K₂I₃Cl (space group P1̄) was studied in HSE06 hybrid DFT, where its calculated Eg equals 2.5 eV. Ti2AuSn (space group I4/mmm) was studied in r2SCAN meta-GGA, where its calculated Eg equals 0.0 eV.